{"formula": "double perovskite Sr2CaWO6", "sg": "P21/c, No. 14", "xc": "r²SCAN", "magnetic moment [μB/atom]": 0.00}